{"compound": "lutetium tin selenide Lu2SnSe4", "space_group": "No. 227", "method": "r2SCAN+rVV10", "unit-cell volume (56 atoms) [Å³]": 1645, "volume per atom [Å³]": 29.38}
{"compound": "SnBi2S2Te2", "space_group": "I-4m2", "method": "AM05", "unit-cell volume [Å³]": 410.2, "number of atoms in the cell": 14}